beta-PtO2 [Pnnm], temperature: 600, doping: 21 by a constant relaxation time in r²SCAN with spin-orbit coupling → Seebeck coefficient with 10²¹ electrons per cm³ at 600 K from the bands alone -237 μV/K, Seebeck coefficient with 10²¹ holes per cm³ at 600 K from the bands alone 226 μV/K
PdBr2 [Pnnm], temperature: 600, doping: 21 by a constant relaxation time in r²SCAN with spin-orbit coupling → Seebeck coefficient with 10²¹ electrons per cm³ at 600 K from the bands alone -203 μV/K, Seebeck coefficient with 10²¹ holes per cm³ at 600 K from the bands alone 85 μV/K
KSe [Immm], temperature: 600, doping: 21 by a constant relaxation time in r²SCAN with spin-orbit coupling → Seebeck coefficient with 10²¹ electrons per cm³ at 600 K from the bands alone -109 μV/K, Seebeck coefficient with 10²¹ holes per cm³ at 600 K from the bands alone 107 μV/K